Simulation summary

Compound  Space group  Theory  Result
In₄Mg₁₅Sn  P4/mmm  r²SCAN  interband ε2 (3 eV) 7.5; interband ε2 (5 eV) 1.2
As₂Cu₂Sr  P4/nmm  r²SCAN  interband ε2 (0.5 eV) 49; interband ε2 (0.75 eV) 27; interband ε2 (1 eV) 13; interband ε2 (1.25 eV) 6.0; interband ε2 (1.5 eV) 4.3; interband ε2 (2 eV) 3.5
Au₄Pd₃Zr₂  C2/m  r²SCAN  interband ε2 (3 eV) 19; interband ε2 (5 eV) 8.5
IrSbSc  Pnma  r²SCAN  interband ε2 (3 eV) 14; interband ε2 (5 eV) 9.1
Ge₄La₂NiZn₃  P4̄m2  r²SCAN  interband ε2 (0.5 eV) 49; interband ε2 (0.75 eV) 38; interband ε2 (1 eV) 33; interband ε2 (1.25 eV) 31; interband ε2 (1.5 eV) 30; interband ε2 (2 eV) 22
MnTa₂W  Pmma  r²SCAN  interband ε2 (0.5 eV) 46; interband ε2 (0.75 eV) 39; interband ε2 (1 eV) 35; interband ε2 (1.25 eV) 30; interband ε2 (1.5 eV) 28; interband ε2 (2 eV) 26
Pt₃Sr₂  Immm  r²SCAN  interband ε2 (0.5 eV) 56; interband ε2 (0.75 eV) 29; interband ε2 (1 eV) 20; interband ε2 (1.25 eV) 19; interband ε2 (1.5 eV) 15; interband ε2 (2 eV) 9.9
BaRh2B2  Fddd  r²SCAN  interband ε2 (3 eV) 11; interband ε2 (5 eV) 6.4
D019 Ti3Ga  P63/mmc  r²SCAN  interband ε2 (3 eV) 15; interband ε2 (5 eV) 7.1
AuY₄Zn₃  P4/mmm  r²SCAN  interband ε2 (3 eV) 12; interband ε2 (5 eV) 4.9
ClHLu  R3̄m  r²SCAN+rVV10  interband ε2 (0.5 eV) 2.2; interband ε2 (0.75 eV) 5.9; interband ε2 (1 eV) 4.7; interband ε2 (1.25 eV) 4.1; interband ε2 (1.5 eV) 3.7; interband ε2 (2 eV) 4.1
CuNiS2  Pmn21  r²SCAN  interband ε2 (3 eV) 4.5; interband ε2 (5 eV) 6.2